First-principles data

Within r2SCAN meta-GGA, Cu2AgZn2 (space group P4/mbm) is found to have a principal EFG component V_zz at the Zn site of 4.00 ×10²¹ V/m², a η of the EFG at Zn of 0.17, a Zn quadrupolar coupling constant C_Q (absolute value) of 11.8 MHz and a highest zero-field quadrupole resonance frequency of the Zn nuclei of 3.52 MHz. Within r2SCAN+U, Ba3CaLa2Cu6O13 (space group Cm) is found to have a principal EFG component V_zz at the Ca site of -1.52 ×10²¹ V/m², a η of the EFG at Ca of 0.11, a Ca quadrupolar coupling constant C_Q (absolute value) of 1.50 MHz and a highest zero-field quadrupole resonance frequency of the Ca nuclei of 0.321 MHz.